Task: estimate the HSE06 + SOC result for Ca6Si2NF in Fm-3m, #225.
Answer: intrinsic Seebeck coefficient at 300 K with DOS scattering -386 μV K⁻¹, intrinsic Seebeck coefficient at 600 K with DOS scattering -178 μV K⁻¹ and intrinsic Seebeck coefficient at 900 K with DOS scattering -113 μV K⁻¹

Q: What does r²SCAN+rVV10 give for CsTlPdCl4 in Pmmm, #47?
A: The VB1–VB2 splitting is 0.11 eV.

Task: estimate the r²SCAN+U result for NpMo2O6 in P4_2/mnm, #136.
Answer: magnetic moment 0.78 μB/atom

Q: What does MACE-MPA-0 (machine-learned potential) give for LaAu2Zn2 in I4/mmm, #139?
A: The enthalpy of formation is -0.57 eV per atom.

Task: estimate the r²SCAN+U result for InWO4 in Cmmm, #65.
Answer: enthalpy of formation -2.08 eV per atom

Task: estimate the HSE06 + SOC result for electrons as charge carriers in olivine-type CaYGaO4.
Answer: thermopower S with 1e+18 carriers/cm³ at 300 K -388 μV K⁻¹, thermopower S with 1e+19 carriers/cm³ at 300 K -199 μV K⁻¹ and thermopower S with 1e+20 carriers/cm³ at 300 K -62 μV K⁻¹

Q: What does r²SCAN give for SrAg2In5 in Immm, #71?
A: The V_zz at the Sr nucleus is 2.68 ×10²¹ V/m², the EFG asymmetry (Sr) is 0.24, the absolute value of eQV_zz/h at the strontium nucleus is 19.8 MHz, the max. NQR freq. (Sr) is 3.28 MHz, the V_zz at the Ag nucleus is 2.67 ×10²¹ V/m² and the EFG asymmetry (Ag) is 0.97.

Q: What does r²SCAN give for Cs2Sr(SeO3)2 in R-3m, #166?
A: The C11 is 74.3 GPa, the C12 is 32.6 GPa, the C13 is 18.4 GPa, the C33 is 43.7 GPa, the C44 is 12.2 GPa and the C14 is -5.0 GPa.